DFT results

1. CrMn2Ga in Fm-3m, +2.4% biaxial strain in the (001) plane: SOGGA (remark: doubtful) volume 11.5 Å³ per atom
2. Mg2TiCo5B2 in P4/mbm: DFT (r2SCAN) volume 10.8 Å³ per atom